formula; symmetry; case; method; remark; result
TlRe3S4Cl2; #2; -; r2SCAN+rVV10; -; calculated minimum direct band gap with spin-orbit coupling 1.95 eV
BaB2Se6; #64; -; DFT-r2SCAN; -; "F_vib(50 K) 42 meV per atom; F_vib(100 K) 36 meV per atom; F_vib(200 K) 14 meV per atom; F_vib(298 K) -17 meV per atom; F_vib(600 K) -154 meV per atom; F_vib(1000 K) -392 meV per atom"
K2MnSi4O10; P-1; -; DFT-HSE06; -; maximum magnitude of the atomic-sphere moment μ(Mn) 4.14 μB
amorphous Ga29Se55S16; -; -; r2SCAN with HSE06's shift; a learned potential made the glass; refractive index (1550 nm) 2.575
gamma-SrRh2As2; -; -; DFT-r2SCAN; -; "superconducting gap Δ 0.43 meV; superconducting gap spread 66 %; London length λ_L 62 nm; coherence length ξ 140 nm; renormalized Sommerfeld coefficient γ_0(1 + λ_ep) 12 mJ/(K² mol of formula units); spin-summed Fermi-level DOS 0.59 per eV per atom"
ordered Ga1.5Al0.5O3; #148; vacancy on the Al sublattice (V_Al); r2SCAN with HSE06 band edges; -; "ZPL (e⁻ capture at q = -2) 2.70 eV; E_rel (e⁻ capture at q = -2) 1.27 eV; ⟨ħω⟩ (e⁻ capture, initial q = -2) 62 meV; lower bound on the HR factor for electron capture at charge -2 20.5; classical electron capture barrier for charge state -2 0.40 eV; peak photon energy emitted if electron capture by the -2 charge state is radiative 1.43 eV"
FeAsTe; P21/c; -3% uniaxial strain along [010]; DFT-r2SCAN; -; atomic volume 17.5 Å³/atom
Sr4Ni3O9; #150; -; DFT-HSE06; -; calculated band gap 2.77 eV
Ga2SiSe; #122; -; HSE06 + spin-orbit coupling; -; "a-axis Seebeck coefficient α_a (undoped, T = 900 K) -334 μV K⁻¹; Seebeck coefficient along c at zero doping and T = 900 K -424 μV K⁻¹"
Zr3AlC2 MAX phase; -; temp. 300 K; DFT-r2SCAN; "metallic, and in good metals electrons carry most of the heat; the lattice part leaves out scattering by electrons, so may be too high"; "κ_e (Wiedemann–Franz, 300 K) 23 W/(m·K); phonon thermal conductivity along the a axis 10 W/(m·K); lattice thermal conductivity κ_l in the b direction 10 W/(m·K); lattice thermal conductivity along the c axis 5.5 W/(m·K)"
CsCeGeSe4; #4; -; r2SCAN+rVV10; -; "E(VB) − E(VB−1) in the spin channel of the valence-band maximum 0.00 eV; energy offset to the valence-band maximum of the other spin channel 1.01 eV"
YCu3Co4O12; #204; -; r2SCAN+U; -; density 6.59 g/cm3
Ca2MgAu7; #115; -; DFT-r2SCAN; -; "electron occupation of the 5d subshell per gold atom 9.8; band center ε_5d − E_F of occupied Au states -4.55 eV"
Na2CuF4; #14; -; DFT-HSE06; -; calculated band gap 5.43 eV
Ti3TaN; #221; neutral vacancy on the N sublattice (V_N), 40-atom simulation cell; DFT-PBEsol; -; DOS near E_F (about ±0.4 eV) 0.742 states/eV per atom
melt-quenched amorphous Sn-Zn-O (cation ratio Sn:Zn = 78:22); -; -; r2SCAN+rVV10; a learned potential made the glass; "density 6.399 g/cm3; Young's modulus 122.482 GPa; average cation coordination number 5.560; average bond distance 2.055 Å; energy of formation -1.714 eV atom⁻¹"